Crystal; Symmetry; Theory; Result
In₅Zr₄N₃; P3̄m1; r2SCAN; "volume of the conventional unit cell 220.2 Å³; number of atoms in the cell 12; volume per atom 18.35 Å³"
chalcopyrite ZnSiAs2; I-42d; LDA; unit-cell volume (16 atoms) 332.0 Å³
ScLaLi₂Te₄; P2/m; PBEsol; "cell volume V 221.4 Å³; number of atoms in the cell 8"
Ti3SnC2; P-3m1; r2SCAN; "unit cell volume 80.28 Å³; number of formula units Z 1"
SnMgP₂; R3m; r2SCAN; unit cell volume (hexagonal axes, 12 atoms) 300.6 Å³
NaGeP; R3m; r2SCAN; "unit cell volume (hexagonal axes) 194.8 Å³; number of formula units Z 3"
AcLiSe₂; R3̄m; r2SCAN; "unit cell volume (hexagonal axes) 338.0 Å³; number of atoms in the cell 12"
Al₃Pd₅; Cmmm; PET-MAD-S 1.6 (machine-learned potential); "unit cell volume 229.9 Å³; number of formula units Z 2; volume per atom 14.37 Å³"